Zr6AgGa (space group Pm-3)
functional: r2SCAN meta-GGA
formation energy per atom: -0.19 eV per atom

tetragonal nickel gold silicide (Ni2AuSi) (space group P4/mmm)
functional: SevenNet-0 (machine-learned potential)
softest optical mode frequency at q = 0 (negative if unstable): -134.7 cm^-1

InAu2Sb (space group P4/mmm), +1% uniaxial strain along [100], other dimensions held
functional: r2SCAN meta-GGA
average nearest-neighbor distance: 2.850 Å
smallest first-neighbour distance of gold: 2.850 Å
maximum distance from Au to its first-shell neighbors: 2.862 Å

hexagonal Ti-Fe-Sn compound Ti3Fe2Sn3 (space group P-62m)
functional: r2SCAN meta-GGA
optical reflectivity R at 450 nm: 51 %
optical reflectivity R at 550 nm: 54 %
optical reflectivity R at 633 nm: 54 %
optical reflectivity R at 650 nm: 56 %

tetragonal Hf-V-Pd compound Hf2VPd9 (space group P4/mmm)
functional: r2SCAN meta-GGA
V magnetic moment: 1.86 Bohr magnetons

monoclinic barium vanadium oxide (Ba2V3O9) (space group P21)
functional: r2SCAN meta-GGA
remark: without LO-TO splitting
highest phonon wavenumber at q = 0 (without LO–TO splitting): 948 cm^-1

CaIrO4 (space group P21), (001) surface, ending in Ca over 2 O
functional: r2SCAN meta-GGA
mean of the two principal surface stresses (tension positive): -0.4 N/m

Ca3PbO5 (space group P-43m)
functional: HSE06 hybrid DFT
remark: without LO-TO splitting
highest phonon wavenumber at q = 0 (without LO–TO splitting): 627 cm^-1